Compound  Symmetry  System  Theory  WF [eV]
Sc₂GaAs(101) slab  Cmcm, no. 63  -  DFT (r2SCAN)  4.0
Sr₂Ca₃As₃(10-12) slab  P6₃/mcm, no. 193  -  r2SCAN+rVV10  2.9
TiPdSi(210) slab  Pnma, no. 62  Si termination above Ti  DFT (r2SCAN)  4.6
YAg₂(110) slab  I4/mmm, no. 139  -  r2SCAN+rVV10  3.7